Ga5Al7 (C2/m, No. 12); r2SCAN; unit cell volume (24 atoms): 396.9 Å³
Ba2Mg2GeSi (P-6m2, No. 187); r2SCAN; unit-cell volume: 184.4 Å³; number of formula units Z: 1; volume per atom: 30.74 Å³
Si2GeC (P-4m2, No. 115); MS2; unit cell volume: 60.56 Å³; number of formula units Z: 1
MoRuCoAl (Pmmm, No. 47); LDA; cell volume V: 51.74 Å³; number of atoms in the cell: 4
Nb7O8 (Cmmm, No. 65); r²SCANh; unit cell volume (Z = 2): 370.5 Å³
monoclinic CuO (C2/c); r²SCAN+U; volume of the conventional unit cell: 84.88 Å³; number of atoms in the cell: 8
V3Mn2Co (P4/mmm, No. 123); r2SCAN (remark: doubtful: the cell isn't fully relaxed); unit cell volume: 75.74 Å³; number of formula units Z: 1
Nb4Au (Fmmm, No. 69); PET-OMAD-S (machine-learned potential); volume of the unit cell: 347.0 Å³; number of atoms in the cell: 20
TlLi2BiCl6 (R-3, No. 148); HSE06; unit cell volume (hexagonal axes): 891.9 Å³; number of formula units Z: 3
K2Co2B2O7 (P-31c, No. 163); PBE+U; cell volume: 391.0 Å³; number of formula units Z: 2
MnIrSi (Pnma, No. 62); r2SCAN; conventional cell volume: 170.6 Å³; number of atoms in the cell: 12
TiN; PBEsol; unit cell volume (8 atoms): 74.31 Å³
AgAlSnSe4 (I-4); PET-OMAD-S (machine-learned potential); volume of the conventional unit cell (Z = 2): 366.9 Å³
In3GaTeSe3 (Cm, No. 8); PBE+D3(BJ); unit-cell volume: 470.3 Å³; number of atoms in the cell: 16; volume per atom: 29.39 Å³
LaSc2F9 (Cmmm); PET-MAD-S 1.6 (machine-learned potential); unit cell volume (Z = 2): 465.0 Å³; volume per atom: 19.38 Å³
Pb3Zn2S2Te3 (Cm, No. 8); PET-OMat-S (machine-learned potential); unit cell volume (Z = 2): 650.2 Å³; volume per atom: 32.51 Å³